Ba$_{2}$CoN (I4/mcm)
functional: DFT (r2SCAN)
volume of the unit cell: 455.0 Å³
number of formula units Z: 4
volume per atom: 28.44 Å³

BiSi$_{2}$NbO$_{8}$ (I$\bar{4}$m2)
functional: MACE-MPA-0+D3(BJ) (machine-learned potential)
volume of the unit cell: 283.2 Å³
number of atoms in the cell: 24

Li$_{2}$SnN$_{2}$ (P$\bar{3}$m1)
functional: DFT-PBEsol
volume of the unit cell (5 atoms): 49.99 Å³

PaNS (P4/nmm)
functional: DFT (r2SCAN)
volume of the unit cell: 98.34 Å³
number of formula units Z: 2

Sr2ZrTiO6 (I4/m)
functional: DFT-PBEsol
volume of the unit cell: 254.4 Å³
number of atoms in the cell: 20

PtAu2 (P-3m1)
functional: PET-OMAD-S (machine-learned potential)
volume of the unit cell: 48.66 Å³
number of formula units Z: 1

Nb$_{2}$O$_{2}$F$_{3}$ (C2/c)
functional: DFT-PBE
volume of the unit cell: 368.2 Å³
number of atoms in the cell: 28

cubic magnesium germanide
functional: PET-MAD-S 1.6 (machine-learned potential)
volume of the unit cell (12 atoms): 258.1 Å³

SnSi$_{4}$GeC$_{6}$ (Cm)
functional: DFT-PBEsol
volume of the unit cell: 276.3 Å³
number of formula units Z: 2
volume per atom: 11.51 Å³

Li2PuAlH8 (P-1)
functional: DFT (r2SCAN)
volume of the unit cell: 112.9 Å³
number of atoms in the cell: 12
volume per atom: 9.410 Å³

silicon carbide (P3m1)
functional: DFT (r2SCAN)
volume of the unit cell (10 atoms): 103.3 Å³
volume per atom: 10.33 Å³

RuCu$_{3}$Ga$_{5}$ (I$\bar{4}$m2)
functional: DFT (r2SCAN)
volume of the unit cell: 279.1 Å³
number of formula units Z: 2